Calculated properties

FH₄InNa₂O₄ in P4/nmm by r²SCAN → cell volume 295.0 Å³, number of formula units Z 2
MgZn3Te4 in P-43m by r2SCAN+rVV10 → cell volume 235.4 Å³, number of atoms in the cell 8
ordered Mg₀.₅Cd₀.₅S₀.₂₅Te₀.₇₅ in Pmm2 by PET-OMat-S (machine-learned potential) → cell volume 258.9 Å³, number of atoms in the cell 8
ordered Cd₀.₁₂₅Mg₀.₈₇₅S₀.₇₅Se₀.₂₅ in P3m1 by PET-MAD-S 1.6 (machine-learned potential) → cell volume 382.8 Å³, number of atoms in the cell 16
RbSiH2 in C2 by r2SCAN+D3(BJ)-ATM → cell volume 375.8 Å³, number of atoms in the cell 16
MgSc2SiN4 in I-42m by MACE-MPA-0 (machine-learned potential) → cell volume 203.2 Å³, number of formula units Z 2
As₂Ga₅P₃ in Imm2 by GGA-PBEsol → cell volume 421.7 Å³, number of formula units Z 2
InNbS₂ in P-6m2 by r²SCAN → cell volume (4 atoms) 80.64 Å³, volume per atom 20.16 Å³
Co₄In₃PbSn₄ in Amm2 by r²SCAN → cell volume 443.3 Å³, number of atoms in the cell 24
Li2C2 in Immm by r2SCAN+rVV10 → cell volume (Z = 2) 92.40 Å³, volume per atom 11.55 Å³
PbFCl-type BaBrF by HSE → cell volume (Z = 2) 154.1 Å³
Sc5Zn4Al in P4/mmm by GGA-PBEsol → cell volume (10 atoms) 181.5 Å³, volume per atom 18.15 Å³
S in C2/c by PET-MAD-S 1.6+D3(BJ) (machine-learned potential) → cell volume 1584 Å³, number of atoms in the cell 64
Al₂MnPd₃ in P4/mmm by r²SCAN → cell volume (Z = 1) 86.88 Å³
Cr₂FeO₆Sn in R3 by r²SCAN → cell volume (hexagonal axes, Z = 3) 317.6 Å³, volume per atom 10.59 Å³
Sr3CoO5 in I4/mcm by r2SCAN+U → cell volume (Z = 4) 527.8 Å³, volume per atom 14.66 Å³